Simulation summary

## La$_{8}$NiRh$_{2}$C (space group P2/m)
r2SCAN results
ρλ along the worst axis: 43.1 ×10⁻¹⁶ Ω m²

## TiV$_{2}$Ir$_{9}$ (space group P4/mmm)
r2SCAN results
ρλ along the worst axis: 18.4 ×10⁻¹⁶ Ω m²

## Zr$_{2}$V$_{12}$P$_{7}$ (space group P-6)
r2SCAN results
ρλ along the worst axis: 43.2 ×10⁻¹⁶ Ω m²
spin polarization of the current: -2 %

## ScCr$_{2}$Pd$_{9}$ (space group P4/mmm)
r2SCAN results
ρλ along the worst axis: 19.3 ×10⁻¹⁶ Ω m²

## CaPt$_{3}$ (space group R-3m)
r2SCAN results
ρλ along the worst axis: 36.3 ×10⁻¹⁶ Ω m²

## TiV$_{5}$Ir$_{2}$ (space group P-4m2)
r2SCAN results
ρλ along the worst axis: 14.1 ×10⁻¹⁶ Ω m²

## Hf$_{2}$CuAs$_{3}$ (space group P-4m2)
r2SCAN results
ρλ along the worst axis: 38.8 ×10⁻¹⁶ Ω m²

## Ca$_{3}$Au$_{7}$Sn$_{3}$ (space group P6$_{3}$/m)
r2SCAN results
ρλ along the worst axis: 25.0 ×10⁻¹⁶ Ω m²

## La$_{12}$Co$_{5}$In (space group Immm)
r2SCAN results
ρλ along the worst axis: 47.1 ×10⁻¹⁶ Ω m²
spin polarization of the current: -2 %

## Pt5Zn (space group C2/m)
r2SCAN results
ρλ along the worst axis: 12.9 ×10⁻¹⁶ Ω m²

## NbCuP2 (space group Pnma)
r2SCAN results
ρλ along the worst axis: 24.1 ×10⁻¹⁶ Ω m²

## Pd$_{8}$PtCu$_{2}$ (space group C2/m)
r2SCAN results
ρλ along the worst axis: 11.7 ×10⁻¹⁶ Ω m²
spin polarization of the current: 15 %

## IrPtZn$_{4}$Si$_{2}$ (space group P-6m2)
r2SCAN results
ρλ along the worst axis: 134 ×10⁻¹⁶ Ω m²

## tetragonal TbRu₂Ge₂ (space group No. 139)
r2SCAN results
ρλ along the worst axis: 19.4 ×10⁻¹⁶ Ω m²

## Ag$_{5}$In$_{3}$ (space group C2/c)
r2SCAN results
ρλ along the worst axis: 15.1 ×10⁻¹⁶ Ω m²

## MoCo$_{2}$Ru (space group P4/mmm)
r2SCAN results
ρλ along the worst axis: 8.51 ×10⁻¹⁶ Ω m²

## Zn2Al2Sn (space group I4/mmm)
r2SCAN results
ρλ along the worst axis: 9.99 ×10⁻¹⁶ Ω m²

## Y3Rh7Ge4 (space group C2/m)
r2SCAN results
ρλ along the worst axis: 37.8 ×10⁻¹⁶ Ω m²

## La$_{3}$CBi (space group Pnma)
r2SCAN+rVV10 results
ρλ along the worst axis: 166 ×10⁻¹⁶ Ω m²

## Hf$_{3}$GeP$_{2}$ (space group Immm)
r2SCAN results
ρλ along the worst axis: 16.8 ×10⁻¹⁶ Ω m²

## W$_{2}$Ru$_{3}$Os$_{3}$ (space group Pm)
r2SCAN results
ρλ along the worst axis: 10.5 ×10⁻¹⁶ Ω m²

## BaPd$_{3}$Au$_{2}$ (space group P6/mmm)
r2SCAN results
ρλ along the worst axis: 28.0 ×10⁻¹⁶ Ω m²

## Ti4SnN2Se (space group P-6m2)
r2SCAN results
ρλ along the worst axis: 33.1 ×10⁻¹⁶ Ω m²

## Y2Pt4Ga3 (space group Cmce)
r2SCAN results
ρλ along the worst axis: 19.3 ×10⁻¹⁶ Ω m²